Q: What does CHGNet 0.3.0 (machine-learned potential) give for WIrO4 in Pmmm (remark: doubtful: it relaxed to a cell whose proportions differ from the given one's by over 8%)?
A: The volume of the conventional unit cell (12 atoms) is 139.5 Å³.

Task: estimate the r2SCAN+rVV10 result for δ-Pd₂Al₃ in P3̄m1.
Answer: cell volume 78.85 Å³ and number of atoms in the cell 5

Task: estimate the r2SCAN result for CaAuZnGa₂ in Imm2.
Answer: unit-cell volume 195.6 Å³ and number of formula units Z 2

Task: estimate the r2SCAN result for LiBH4 in R3m.
Answer: unit cell volume (hexagonal axes, 18 atoms) 165.6 Å³ and volume per atom 9.200 Å³

Task: estimate the vdW-DF-cx result for lithium strontium hexafluoroaluminate (LiSAF).
Answer: volume of the unit cell 232.7 Å³ and number of formula units Z 2

Q: What does BEEF-vdW give for NbWCu2Al4 in C2?
A: The cell volume (Z = 6) is 718.3 Å³.

Task: estimate the r2SCAN+U result for FeThI₅Cl in P1.
Answer: unit cell volume 349.2 Å³ and number of formula units Z 1

Task: estimate the PBEsol result for Sc2Co3In in P63/mmc.
Answer: cell volume 180.0 Å³ and number of formula units Z 2

Task: estimate the PET-OMAD-S (machine-learned potential) result for Mg₄AlSb in R3̄m.
Answer: unit cell volume (hexagonal axes) 447.3 Å³ and number of formula units Z 3

Task: estimate the PET-OMat-S (machine-learned potential) result for Ga₂Al₄N₅As in Cm.
Answer: cell volume (24 atoms) 302.2 Å³

Task: estimate the PBEsol result for Ni2AuAgSn4 in C2/m.
Answer: cell volume V 308.1 Å³ and number of atoms in the cell 16

Q: What does PBEsol give for ordered K₀.₅Li₀.₅TaO₃ in R3?
A: The unit-cell volume (hexagonal axes, 30 atoms) is 452.6 Å³.

Q: What does r2SCAN+rVV10 give for EuAgCl₄ in I4₁/a?
A: The conventional cell volume is 598.8 Å³ and the number of atoms in the cell is 24.

Q: What does PBEsol give for W₃MoN₄ in P6̄m2?
A: The conventional cell volume is 80.20 Å³ and the number of formula units Z is 1.

Q: What does r2SCAN give for Ti₂MoPd in Fm3̄m?
A: The conventional cell volume (16 atoms) is 245.9 Å³.

Q: What does rSCAN give for SrAl2SnO6 in P4/mmm?
A: The volume of the conventional unit cell is 101.3 Å³, the number of atoms in the cell is 10 and the volume per atom is 10.13 Å³.